| compound | space group | method | result |
|---|---|---|---|
| Al2GaNSb2 | No. 156 | DFT (r2SCAN) | volume of the unit cell (Z = 1) 138.5 Å³; volume per atom 23.09 Å³ |
| Nb3Ru | No. 225 | DFT (r2SCAN) | cell volume V (Z = 4) 266.1 Å³ |
| AlGe2As | No. 122 | r2SCAN+rVV10 | unit cell volume (16 atoms) 374.9 Å³; volume per atom 23.43 Å³ |
| tantalum(IV) carbide | No. 63 | hybrid DFT (HSE06) | volume of the conventional unit cell (8 atoms) 97.19 Å³; volume per atom 12.15 Å³ |
| ZrCuZn5 | No. 123 | DFT (r2SCAN) | unit cell volume (Z = 1) 110.4 Å³ |
| InGaP2 | No. 156 | DFT (LDA) | cell volume V 89.06 Å³; number of formula units Z 1; volume per atom 22.26 Å³ |
| Ru2AgNiAl4 | No. 99 | HISS+SOC | unit cell volume (8 atoms) 108.2 Å³ |
| Y2Mn2Ga2Ge | No. 12 | DFT (PBEsol) | unit-cell volume (Z = 2) 255.1 Å³ |
| T2-Ta5SiB2 | I4/mcm | DFT (PBE) | unit-cell volume 451.8 Å³; number of atoms in the cell 32 |
| Sn2ZnCdTe4 | No. 156 | r2SCAN+rVV10 | conventional cell volume 277.6 Å³; number of atoms in the cell 8 |
| MnPtPd2Ni4 | P4mm | DFT (r2SCAN) | unit cell volume 102.2 Å³; number of formula units Z 1; volume per atom 12.78 Å³ |
| ZrTaNbN3 | No. 38 | PET-OMat-S (machine-learned potential) | unit-cell volume 269.1 Å³; number of formula units Z 4 |